DFT results

r2SCAN predicts that intermetallic CaYMg2 (P4/mmm, #123) has a 3d-projected local density of states at the Fermi level per eV per calcium atom of 0.68 and a 4d-projected local density of states at the Fermi level per eV per yttrium atom of 1.03.
r2SCAN gives strontium palladium phosphide (SrPdP) (I41md, #109) a 4d-projected local density of states at the Fermi level per eV per strontium atom of 0.21, a 4d-projected local density of states at the Fermi level per eV per palladium atom of 0.34 and a 3p-projected local density of states at the Fermi level per eV per phosphorus atom of 0.56.
r2SCAN predicts that intermetallic Pd5AuIn4 (P4/mmm, #123) has a 4d-projected local density of states at the Fermi level per eV per palladium atom of 0.22, a 5d-projected local density of states at the Fermi level per eV per gold atom of 0.082, a 5s-projected local density of states at the Fermi level per eV per indium atom of 0.074 and a 5p-projected local density of states at the Fermi level per eV per indium atom of 0.31.
r2SCAN predicts that HfZrTiNi3PdAs4 (Pm, #6) has a 4p-projected local density of states at the Fermi level per eV per arsenic atom of 0.057.
r2SCAN gives lanthanum manganese iron silicide (LaMnFeSi2) (I-4m2, #119) a 5d-projected local density of states at the Fermi level per eV per lanthanum atom of 0.19, a 4f-projected local density of states at the Fermi level per eV per lanthanum atom of 0.032, a 3d-projected local density of states at the Fermi level per eV per manganese atom of 0.21, a 3d-projected local density of states at the Fermi level per eV per iron atom of 0.31 and a 3p-projected local density of states at the Fermi level per eV per silicon atom of 0.083.
r2SCAN gives intermetallic WIr2Al8 (Immm, #71) a 5d-projected local density of states at the Fermi level per eV per tungsten atom of 0.28, a 5d-projected local density of states at the Fermi level per eV per iridium atom of 0.14 and a 3p-projected local density of states at the Fermi level per eV per aluminum atom of 0.098.
r2SCAN gives intermetallic Sc2Co2AgZn5 (P4/mbm, #127) a 3d-projected local density of states at the Fermi level per eV per scandium atom of 0.81, a 3d-projected local density of states at the Fermi level per eV per cobalt atom of 0.67, a 4d-projected local density of states at the Fermi level per eV per silver atom of 0.056 and a 3d-projected local density of states at the Fermi level per eV per zinc atom of 0.012.
r2SCAN predicts that magnesium germanide (Mg5Ge3) (I4/mcm, #140) has a 4s-projected local density of states at the Fermi level per eV per germanium atom of 0.024 and a 4p-projected local density of states at the Fermi level per eV per germanium atom of 0.56.
r2SCAN predicts that intermetallic Zr2V3Ru (R-3m, #166) has a 4d-projected local density of states at the Fermi level per eV per zirconium atom of 0.68, a 3d-projected local density of states at the Fermi level per eV per vanadium atom of 0.96 and a 4d-projected local density of states at the Fermi level per eV per ruthenium atom of 0.18.
r²SCAN+U gives Ba2CuMgNi2F14 (P-1, #2) a 5d-projected local density of states at the Fermi level per eV per barium atom of 0.010, a 3d-projected local density of states at the Fermi level per eV per copper atom of 0.41, a 3d-projected local density of states at the Fermi level per eV per nickel atom of 0.66 and a 2p-projected local density of states at the Fermi level per eV per fluorine atom of 0.15.
r2SCAN gives Zr6BSb2 (P-62m, #189) a 4d-projected local density of states at the Fermi level per eV per zirconium atom of 0.41, a 2p-projected local density of states at the Fermi level per eV per boron atom of 0.044, a 5s-projected local density of states at the Fermi level per eV per antimony atom of 0.002 and a 5p-projected local density of states at the Fermi level per eV per antimony atom of 0.067.
r2SCAN gives manganese nickel germanide (MnNi4Ge) (C2/m, #12) a 3d-projected local density of states at the Fermi level per eV per manganese atom of 0.28, a 3d-projected local density of states at the Fermi level per eV per nickel atom of 0.50, a 4s-projected local density of states at the Fermi level per eV per germanium atom of 0.036 and a 4p-projected local density of states at the Fermi level per eV per germanium atom of 0.23.